Simulation summary

crystal, space group, theory, r2SCAN orbital moment on the atom with the largest magnetic moment [μ_B]
Zr3V2Ge3, P63/mcm, r2SCAN with spin-orbit coupling in second variation, -0.025